Simulation summary

NbTaB2 (#26); HISS; unit cell volume 89.20 Å³; number of formula units Z 2
Ca2OsH6 (#225); r²SCAN; unit cell volume (Z = 4) 374.4 Å³; volume per atom 10.40 Å³
Sn2VO5 (#2); r2SCAN+U+rVV10; unit cell volume (64 atoms) 847.4 Å³
GeSi2C2 (#160); PET-MAD-S 1.6 (machine-learned potential); unit cell volume (hexagonal axes, Z = 6) 373.1 Å³; volume per atom 12.44 Å³
MgRuSi (P4/nmm); r²SCAN; unit cell volume (6 atoms) 99.96 Å³
InGaSbAs (Pm); r²SCAN; unit cell volume (12 atoms) 344.6 Å³; volume per atom 28.72 Å³
GeSiN2O (#8); PET-MAD-S 1.6 (machine-learned potential); unit cell volume (Z = 4) 254.7 Å³
TlCu2Se2 (#139); PET-OMAD-S (machine-learned potential); unit cell volume 201.2 Å³; number of atoms in the cell 10
ordered In0.5Ga0.5Se (#186); LDA; unit cell volume 205.3 Å³; number of atoms in the cell 8
CrRh3 (#221); OFR2; unit cell volume (Z = 1) 52.72 Å³
MgFeNi2C (#123); PET-OMat-S (machine-learned potential); unit cell volume 54.70 Å³; number of atoms in the cell 5
AgAuZnCl4 (#82); GGA-PBEsol; unit cell volume 367.2 Å³; number of formula units Z 2
α-PbO2-type titanium dioxide; MACE-MPA-0 (machine-learned potential); unit cell volume (Z = 4) 126.8 Å³
ZnCr(BO3)2 (R-3); r2SCAN+rVV10; unit cell volume (hexagonal axes, Z = 3) 261.3 Å³
CoAl6Ge2 (P-6); GGA-PBEsol; unit cell volume (Z = 1) 145.8 Å³
rock-salt lead selenide; GGA-PBEsol; unit cell volume 226.7 Å³; number of formula units Z 4
rock-salt plutonium monoantimonide; r²SCAN; unit cell volume 250.2 Å³; number of formula units Z 4
SrPtP6 (#12); sX-LDA; unit cell volume 328.2 Å³; number of formula units Z 2
La2FeIr4Pb3 (#115); GGA-PBEsol; unit cell volume (Z = 1) 214.9 Å³
Ag3ScIn2Se6 (#12); r2SCAN+SOC; unit cell volume 657.2 Å³; number of atoms in the cell 24
Ba2SrSnO (#123); AM05; unit cell volume (5 atoms) 151.7 Å³
Al2Te3 (I41md); HSE; unit cell volume (Z = 4) 716.5 Å³
Zr2TiSn (P4/mmm); r2SCAN+D3(BJ)-ATM; unit cell volume 82.33 Å³; number of formula units Z 1
ordered LaScHf0.5Zr0.5Pt2 (#21); HSEsol+SOC; unit cell volume (20 atoms) 447.2 Å³; volume per atom 22.36 Å³